Computed values

When AuRh4Ca2Sb3 (P-4m2) is calculated with DFT-r2SCAN, the volume-normalised absorption cross-section of a small spherical particle in water over 400–700 nm is 22 μm²/μm³ and the volume-normalised absorption cross-section of a small spherical particle in water over 700–1350 nm is 6.4 μm²/μm³.
We ran DFT-r2SCAN on ZnPdCe (Pnma) and found that its principal component of the electric field gradient at the palladium site is 14.3 ×10²¹ V/m², its EFG asymmetry (Pd) is 0.30, its Pd quadrupolar coupling magnitude is 229 MHz, its position of the highest-frequency peak in the palladium NQR spectrum is 67.5 MHz, its principal component of the electric field gradient at the zinc site is 2.45 ×10²¹ V/m² and its EFG asymmetry (Zn) is 0.60.
We ran DFT-PBEsol on B82-AlZr2 (P63/mmc) and found that its atomic volume is 20.0 Å³/atom.
When TaNi2Pd (I4/mmm) is calculated with DFT-r2SCAN, the average Ta Bader charge is 1.42 e, the average Ni Bader charge is -0.34 e and the average Pd Bader charge is -0.75 e.
When Ca2ScIr4Ge3 (P-4m2) is calculated with DFT-r2SCAN, the principal component of the electric field gradient at the calcium site is 0.79 ×10²¹ V/m², the EFG asymmetry (Ca) is 0.19, the Ca quadrupolar coupling magnitude is 0.775 MHz, the position of the highest-frequency peak in the calcium NQR spectrum is 0.165 MHz, the principal component of the electric field gradient at the scandium site is 1.01 ×10²¹ V/m² and the EFG asymmetry (Sc) is 0.00.
When Y5CSe4 (I4/m) is calculated with DFT-r2SCAN, the formation enthalpy is -1.78 eV atom⁻¹.
We ran WC on TiC (P-6m2) and found that its density of states within about 0.2 eV of the Fermi energy is 0.198 states/eV per atom and its average Fermi velocity is 2.446 10⁵ m/s.
When Ga4SbAs3 (P-43m) is calculated with r²SCAN+SOC (remark: The undoped crystal's own electrons and holes change the coefficient by 10 μV/K or more up to 10¹⁸ per cm³ at 600 K and up to 10¹⁹ at 900 K, and the second set's often at heavier doping and lower temperature too. Those values, of which some even have their sign reversed, hang on the gap, and on giving electrons and holes the same relaxation time. r2SCAN usually makes a gap too narrow. HSE06 gives these bands a gap of 0.69 eV), the intrinsic Seebeck coefficient at 300 K with DOS scattering is -551 μV/K, the intrinsic Seebeck coefficient at 600 K with DOS scattering is -264 μV/K and the intrinsic Seebeck coefficient at 900 K with DOS scattering is -174 μV/K.
We ran DFT-HSE06 on AgInSeTe (R3m) (+2.4% biaxial strain in the (0001) plane) (remark: doubtful) and found that its average Fermi velocity is 3.959 10⁵ m/s.
When PdCsTe (C2/m) (temperature: 300 K) is calculated with r²SCAN+rVV10, the median speed of heat-carrying phonons along the highest-κ direction is 1.5 km s⁻¹ and the median relaxation time τ of the heat carriers in the direction of maximum thermal conductivity is 4.7 ps.
We ran DFT-r2SCAN on AgFeCr4Se8 (F-43m) (at 300 K) and found that its median mean free path of heat carriers is 130 nm, its median group velocity vg of the heat carriers is 2.1 km s⁻¹ and its median τph (heat carriers) is 42 ps.
When Co5NiS8 (F-43m) (temperature: 600 K) is calculated with DFT-r2SCAN, the cubic anharmonic force as a percentage of the harmonic force at classical thermal displacements is 24, the percentage contribution of four-phonon processes to the scattering of heat-carrying phonons is 6 and the percentage contribution of tunneling to thermal conductivity is 4.